When Cu₂GeS₂Te₂Zn (C2, no. 5) (at T = 300 K) is calculated with DFT-r2SCAN, the median free path of the heat carriers is 110 nm, the median speed of heat-carrying phonons is 2.3 km s⁻¹ and the median phonon scattering time for heat-carrying modes is 49 ps.

We ran DFT-r2SCAN on Ga7Al2 (P-31m) and found that its ε′(633 nm) is -63 and its imaginary dielectric function ε_2(633 nm) is 15.

When Ag₂Al₂Au₇ (Imm2, no. 44) is calculated with DFT-r2SCAN, the minimum gold–aluminum bond distance d_min is 2.61 Å and the minimum silver–gold bond distance d_min is 2.80 Å.

We ran DFT-HSE06 on the F-vacancy pair (F(O)–v(Ge)) in quartz-type germanium dioxide (remark: F_O–v_Ge(-3) may not be converged; F_O–v_Ge can rearrange into a lower defect; shallow levels aren't counted) and found that its most negative thermodynamically stable charge state is -3 e.

When ThSe3 (P21/m) is calculated with r²SCAN+rVV10, the bulk-to-shear modulus ratio is 1.91, the v_l is 2.84 km s⁻¹, the sound velocity v_T (shear mode) is 1.58 km s⁻¹, the mean acoustic wave velocity is 1.76 km s⁻¹, the θ_D is 170 K and the minimum lattice thermal conductivity κ_min is 0.35 W/m-K.

When BaBiCaH (P4/nmm, no. 129) is calculated with DFT-HSE06, the calculated band gap is 1.5 eV.

When NiPt2Se6 (C2/m) (at 300 K) is calculated with r²SCAN+rVV10, the percentage ratio of third-order to harmonic forces under classical thermal sampling is 16, the Γ_4ph as a percentage of Γ_total for heat-carrying phonons is 6 and the wave-like tunneling share of κ_L in percent is 0.00.

When AlH₆Na₂Rb (R3, no. 146) is calculated with DFT-r2SCAN, the n-type DOS effective mass is 0.51 m0, the electron effective density of states (Nc) at room temperature is 9.2e+18 per cm³, the energy of the next conduction band above the lowest one is 1.66 eV, the hole mass is 2.6 m0, the hole DOS mass m_dh is 11 m0 and the VB effective density of states at room temperature is 8.9e+20 per cm³.